Simulation summary

Calculations on HfAuCuZn [F-43m] with WC yield a min. optical phonon freq. at Γ (imag. as negative) of 128.8 1/cm.

With r²SCAN, we obtain for Rb2LiGaF6 [R-3m] a maximum polar-mode LO frequency ωLO of 554 1/cm.

With r²SCAN, we obtain for Cs2SnCl4IBr [I4mm] a directionally averaged hole effective mass (harmonic mean) of 1.206 m_0, a highest Γ-point phonon frequency of the simulation cell of 283.4 1/cm and a mixing energy relative to Cs2SnCl4Br2 and Cs2SnCl4I2 in the I4/mmm structure of 3.173 meV/atom.

With r²SCAN, we obtain for Y4PtAg3 [P4/mmm] a r2SCAN electron-phonon resistivity at room temperature in the lowest-resistivity direction of 21.16 micro-ohm cm.

Calculations on Tl3La3HfSe8 [R-3m] with r²SCAN+rVV10 yield a principal component of the electric field gradient at the hafnium site of -0.92 ×10²¹ V/m², a hafnium electric field gradient (EFG) asymmetry parameter of 0.00, an abs(CQ) for Hf of 75.1 MHz and a highest-frequency Hf NQR line of 16.1 MHz.

With r²SCAN, we obtain for Ba5(BO3)3(CN) [C2221] a largest linear electro-optic coefficient of 0.49 pm/V, a maximum electro-optic figure of merit n³r of 2.70 pm/V and a maximum electro-optic figure of merit n³r/ε (ε along the field) of 0.21 pm/V.

With r²SCAN, we obtain for defect chalcopyrite HgGa2S4 a phonon thermal conductivity κph in the direction where it is highest, from the Boltzmann equation with r2SCAN at room temperature of 2.39 W/m-K.

With r²SCAN with HSE06 band edges, we obtain for a H interstitial in ZnSe2O5 [Pbcn] a (+1/-1) CTL above the VBM of 2.68 eV and a (+1/-1) CTL below the CBM of 1.72 eV.

Calculations on CsCl-type YMg with r²SCAN yield a phonon energy ħω below which 50% of the resistivity ρ(77 K) arises of 11 meV.

With r²SCAN+rVV10, we obtain for Ag2AuAsSe4 [I-4] an occupation n_4d per Ag atom of 9.8, an Ag 4d-band center vs. EF (occupied states) of -3.82 eV, an occupation n_5d per Au atom of 9.6, an Au 5d-band center vs. EF (occupied states) of -3.68 eV, an occupation n_4s per As atom of 1.6 and an As 4s-band center vs. EF (occupied states) of -12.74 eV.

Calculations on Ca5MgGe2O2 [Imm2] with MACE-MPA-0 (machine-learned potential) yield a highest Γ-point phonon frequency of the simulation cell of 340.9 1/cm.

With r²SCAN with HSE06 band edges, we obtain for Fe incorporated on the Sc sublattice in Sc11Nb3O24 [P1] (site 1a at 0.53 0.28 0.18) (remark: further charges may be stable) a number of unpaired electrons in the +2 charge state of 3, a number of unpaired electrons in the +1 charge state of 4, a number of unpaired electrons in the 0 charge state of 5, a number of unpaired electrons in the -1 charge state of 4 and a number of unpaired electrons in the -2 charge state of 3.

Calculations on BaPd2Ga [Pmmn] with r²SCAN yield a theoretical energy band gap of 0.00 eV.

With r²SCAN, we obtain for Y2InN [P63/mmc] a spectral reflectance R(λ) at 450 nm of 45 %, a spectral reflectance R(λ) at 550 nm of 48 %, a spectral reflectance R(λ) at 633 nm of 52 % and a spectral reflectance R(λ) at 650 nm of 52 %.

Calculations on NpO2 [Fm-3m] with r²SCAN yield a magnitude of the Np spin magnetic moment with spin-orbit coupling of 2.56 Bohr magnetons and a total spin magnetization with SOC of 2.87 μB per formula unit.

Calculations on Cs2TlWCl6 [Fm-3m] with r²SCAN+U+rVV10 yield an electron density-of-states effective mass of 5.5 m_0, a NC (300 K) of 3.2e+20 cm^-3, an energy offset of the next same-spin conduction band of 0.00 eV, a hole effective mass mp* of 10 m_0, a DOS effective mass m*_DOS (holes) of 13 m_0 and an effective density of states in the valence band at room temperature of 1.2e+21 cm^-3.

With r²SCAN+U, we obtain for CsFeVF6 [Imma] a minimum vanadium–fluorine bond distance d_min of 1.91 Å, a minimum iron–fluorine bond distance d_min of 2.00 Å and a minimum cesium–fluorine bond distance d_min of 3.16 Å.

With HSE, we obtain for the (010) surface of Cu2SiSe3 [Cmc21] (ending in Cu2SiSe3 over Cu2SiSe3, from the bulk band edges) a surface ionization potential (IP) of 5.69 eV.

With r²SCAN, we obtain for Re2AlGaSi2 [Pmma] an energy relative to the P4mm ordering of 6.956 meV/atom.

With r²SCAN + SOC, we obtain for ScMnAl [Amm2] a theoretical maximum energy product of 20 kJ/m³ and a total spin magnetisation (μ₀M_spin) of 0.32 T.

Calculations on TiIr4Zn3 [I4/mmm] with r²SCAN yield a principal component of the electric field gradient at the titanium site of -0.80 ×10²¹ V/m², a titanium electric field gradient (EFG) asymmetry parameter of 0.00, an abs(CQ) for Ti of 4.76 MHz and a highest-frequency Ti NQR line of 1.02 MHz.

With r²SCAN, we obtain for La4AuGaO [Cmcm] an interband ε2 at 3 eV of 7.9 and an interband ε2 at 5 eV of 4.6.

With r²SCAN, we obtain for TbZnSn [P63/mmc] a terbium 5d density of states at the Fermi energy per eV per terbium atom of 0.29, a zinc 3d density of states at the Fermi energy per eV per zinc atom of 0.005, a tin 5s density of states at the Fermi energy per eV per tin atom of 0.006 and a tin 5p density of states at the Fermi energy per eV per tin atom of 0.091.

With r²SCAN shifted to the HSE06 gap, we obtain for In2Cr2TiS6 [C2/m] a theoretical absorption threshold measured from the band-gap energy of 0.28 eV, a direct absorption edge (α = 10 μm⁻¹) of 1.70 eV, a direct optical absorption coefficient α at λ = 589 nm of 31 per μm and a limiting efficiency of a 0.5-micrometre-thick solar cell based on the direct absorption spectrum of 21.4 %.